Computed values

[r²SCAN+rVV10] Nd5CuBi3 (space group P6_3/mcm): formation energy relative to the convex hull = 19 meV/atom, N(EF) = 0.85 per eV per atom, band value of the electronic specific heat coefficient = 18.09 mJ/(mol K²), crystal density = 9.05 g/cm³, non-4f contribution to the total magnetic moment = 0.93 μB per formula unit, E_form (SOC) = -0.840 eV per atom
[r2SCAN meta-GGA] Sc3MgN (space group C2/m): formation energy relative to the convex hull = 63 meV/atom, atomization energy per atom = 4.55 eV per atom, N(EF) = 0.75 per eV per atom, band value of the electronic specific heat coefficient = 8.85 mJ/(mol K²), crystal density = 3.03 g/cm³
[PBEsol+DMFT] RhPdO2 delafossite, under uniaxial strain of -2.4% in the [0001] direction, other dimensions fixed: electronic heat capacity coefficient = 1.672 mJ/(mol K²)
[r²SCAN, quasi-harmonic to first order, at constant pressure, with the electrons' part, if any] Ca4Ta2O9 (space group P-3c1): Cp(300 K) from r2SCAN = 296 J/(mol K)
[r2SCAN meta-GGA] Sr3Ni2In3 (space group C2/m): formation energy relative to the convex hull = 41 meV/atom, atomization energy per atom = 3.12 eV per atom, N(EF) = 0.48 per eV per atom, band value of the electronic specific heat coefficient = 8.96 mJ/(mol K²), crystal density = 5.54 g/cm³
[r2SCAN meta-GGA] PtInTe (space group Pca2_1): formation energy relative to the convex hull = 110 meV/atom, atomization energy per atom = 3.89 eV per atom, N(EF) = 0.58 per eV per atom, band value of the electronic specific heat coefficient = 4.14 mJ/(mol K²), crystal density = 10.28 g/cm³, E_form (SOC) = -0.415 eV per atom
[PBEsol+DMFT] Ni5Ag3 (space group Fmmm): electronic heat capacity coefficient = 115.36 mJ/(mol K²)
[a learned potential, quasi-harmonic to first order, at constant pressure, on a structure that the potential relaxed and DFT didn't] Cs2SrPdF6 (space group Fm-3m): MLIP-predicted specific heat at constant pressure at 300 K = 232 J/(mol K)
[r2SCAN meta-GGA] Hf2Co21B6 (space group Fm-3m): formation energy relative to the convex hull = 44 meV/atom, atomization energy per atom = 5.36 eV per atom, N(EF) = 0.95 per eV per atom, band value of the electronic specific heat coefficient = 64.7 mJ/(mol K²), crystal density = 9.45 g/cm³, E_form (SOC) = -0.219 eV per atom
[r2SCAN meta-GGA] Ag5PS4Cl2 (space group Amm2): vibrational entropy at 50 K = 114 J/(mol K), vibrational entropy at 100 K = 226 J/(mol K), vibrational entropy at 200 K = 384 J/(mol K), vibrational entropy at 298 K = 490 J/(mol K), vibrational entropy at 600 K = 690 J/(mol K), vibrational entropy at 1000 K = 841 J/(mol K)
[r2SCAN meta-GGA] Ba2AgIn3Ge4 (space group P-4m2): formation energy relative to the convex hull = 64 meV/atom, atomization energy per atom = 3.34 eV per atom, N(EF) = 0.34 per eV per atom, band value of the electronic specific heat coefficient = 8.0 mJ/(mol K²), crystal density = 6.52 g/cm³
[r2SCAN meta-GGA] Ti4Nb2C3Sb3 (space group C2/c): formation energy relative to the convex hull = 20 meV/atom, atomization energy per atom = 5.86 eV per atom, N(EF) = 0.52 per eV per atom, band value of the electronic specific heat coefficient = 14.6 mJ/(mol K²), crystal density = 7.05 g/cm³, E_form (SOC) = -0.689 eV per atom
[r2SCAN meta-GGA] TaBe12 (space group I4/mmm): formation energy relative to the convex hull = 0.0 meV/atom, atomization energy per atom = 4.27 eV per atom, N(EF) = 0.19 per eV per atom, band value of the electronic specific heat coefficient = 5.7 mJ/(mol K²), crystal density = 4.29 g/cm³, E_form (SOC) = -0.150 eV per atom; vs experiment: density 4.18 g/cm³ (X-ray density)
[PBEsol+DMFT] Rh3Ni (space group Fmmm): electronic heat capacity coefficient = 23.056 mJ/(mol K²)
[r2SCAN meta-GGA] La3PtIn (space group P21/m): formation energy relative to the convex hull = 100 meV/atom, atomization energy per atom = 4.70 eV per atom, N(EF) = 1.04 per eV per atom, band value of the electronic specific heat coefficient = 12.25 mJ/(mol K²), crystal density = 7.83 g/cm³, E_form (SOC) = -0.723 eV per atom
[r²SCAN+rVV10] SnSe3 (space group P2_1/m): CV,m at 50 K = 52.4 J/(mol K), CV,m at 100 K = 79.2 J/(mol K), CV,m at 200 K = 92.8 J/(mol K), CV,m at 298 K = 96.4 J/(mol K), CV,m at 600 K = 98.8 J/(mol K), CV,m at 1000 K = 99.6 J/(mol K)
[r2SCAN meta-GGA] Y3Pd8Ag (space group R3m): formation energy relative to the convex hull = 126 meV/atom, atomization energy per atom = 4.72 eV per atom, N(EF) = 0.49 per eV per atom, band value of the electronic specific heat coefficient = 13.9 mJ/(mol K²), crystal density = 9.34 g/cm³
[r2SCAN meta-GGA] SrAuIn (space group Pnma): formation energy relative to the convex hull = 0.0 meV/atom, atomization energy per atom = 3.28 eV per atom, N(EF) = 0.40 per eV per atom, band value of the electronic specific heat coefficient = 2.79 mJ/(mol K²), crystal density = 8.41 g/cm³, E_form (SOC) = -0.757 eV per atom
[PBEsol+DMFT] TiCoGeSi (space group Pmn2_1): electronic heat capacity coefficient = 6.112 mJ/(mol K²)
[r2SCAN meta-GGA] Ba5Zn6 (space group Cmmm): formation energy relative to the convex hull = 30 meV/atom, atomization energy per atom = 1.90 eV per atom, N(EF) = 0.93 per eV per atom, band value of the electronic specific heat coefficient = 24.0 mJ/(mol K²), crystal density = 4.90 g/cm³
[r2SCAN meta-GGA] ordered TiFeCoIn0.5Ga0.5 (space group P-4m2): formation energy relative to the convex hull = 137 meV/atom, atomization energy per atom = 4.39 eV per atom, N(EF) = 0.43 per eV per atom, band value of the electronic specific heat coefficient = 4.04 mJ/(mol K²), crystal density = 7.88 g/cm³
[r2SCAN meta-GGA] ScRuIrGa (space group Pmmm): formation energy relative to the convex hull = 15 meV/atom, atomization energy per atom = 5.79 eV per atom, N(EF) = 0.38 per eV per atom, band value of the electronic specific heat coefficient = 3.56 mJ/(mol K²), crystal density = 11.41 g/cm³, E_form (SOC) = -0.704 eV per atom
[r²SCAN+rVV10] ULMOF-2 (C14H8Li2O4): CV,m at 50 K = 45 J/(mol K), CV,m at 100 K = 101 J/(mol K), CV,m at 200 K = 196 J/(mol K), CV,m at 298 K = 280 J/(mol K), CV,m at 600 K = 459 J/(mol K), CV,m at 1000 K = 566 J/(mol K)
[r2SCAN meta-GGA] fluorite-type YbH2: formation energy relative to the convex hull = 0.0 meV/atom, atomization energy per atom = 2.94 eV per atom, N(EF) = 1.13 per eV per atom, band value of the electronic specific heat coefficient = 7.98 mJ/(mol K²), crystal density = 8.19 g/cm³, E_form (SOC) = -0.727 eV per atom; vs experiment: YbH2 (Pnma): formation enthalpy -43.3 kcal/mol (from dissociation pressures); YbH2 (orthorhombic, Pnma): density 8.09 g/cm³
[r2SCAN meta-GGA] CeMgSi2 (space group I4_1/amd): formation energy relative to the convex hull = 0.0 meV/atom, atomization energy per atom = 4.34 eV per atom, N(EF) = 0.42 per eV per atom, band value of the electronic specific heat coefficient = 3.92 mJ/(mol K²), crystal density = 4.38 g/cm³
[r2SCAN meta-GGA] Cu2ZnAl (space group Pmm2): formation energy relative to the convex hull = 13 meV/atom, atomization energy per atom = 3.39 eV per atom, N(EF) = 0.22 per eV per atom, band value of the electronic specific heat coefficient = 2.12 mJ/(mol K²), crystal density = 7.17 g/cm³
[r²SCAN, quasi-harmonic to first order, at constant pressure, with the electrons' part, if any] chalcopyrite-type LiPN2: Cp(300 K) from r2SCAN = 58.0 J/(mol K)
[r2SCAN meta-GGA] SrSc2O4 (space group Fd-3m): CV,m at 50 K = 16.1 J/(mol K), CV,m at 100 K = 53.9 J/(mol K), CV,m at 200 K = 112.0 J/(mol K), CV,m at 298 K = 139.3 J/(mol K), CV,m at 600 K = 164.5 J/(mol K), CV,m at 1000 K = 170.8 J/(mol K)
[r2SCAN meta-GGA] Ca6Mg2Rh (space group Fm-3m): formation energy relative to the convex hull = 72 meV/atom, atomization energy per atom = 2.49 eV per atom, N(EF) = 0.72 per eV per atom, band value of the electronic specific heat coefficient = 15.30 mJ/(mol K²), crystal density = 2.06 g/cm³
[r²SCAN+DMFT at 600 K with a fixed double counting] HfTiAs (space group Pnma): share of the density of states projected onto magnetic ions at the poorer gap edge in dynamical mean-field theory (0 if there is no gap or a wide band sets it) = 0.00 %, electronic heat capacity coefficient by DMFT = 6.18 mJ/(mol K²)
[r²SCAN, harmonic] ZnGa2S4 (space group Fd-3m): edge wavenumber ratio ν_high/ν_low for the first gap in the r2SCAN lattice vibration spectrum (1 in the absence of a gap) = 1.02, zero-point vibrational energy (ZPVE) from the r2SCAN meta-GGA = 40.0 meV/atom, r2SCAN vibrational entropy at 298 K = 198.1 J/(mol K)
[PBEsol+DMFT] Fe3WB4 (space group Pc): electronic heat capacity coefficient = 79.128 mJ/(mol K²)